Task: estimate the r²SCAN result for K₃As₄OBr₂Cl₄F₇ in P1, triclinic (gap: HSE06, wavelength: 589, thickness: 500).
Answer: calculated Kane parameter Ep for the transition across the lowest direct bandgap 0.38 eV

Q: What does r²SCAN give for AgIn₅Se₈ in P4̄2m, tetragonal?
A: The calculated Kane parameter Ep for the transition across the lowest direct bandgap is 2.56 eV.

Q: What does r²SCAN give for GePN₃ in P2₁, monoclinic?
A: The calculated Kane parameter Ep for the transition across the lowest direct bandgap is 0.35 eV.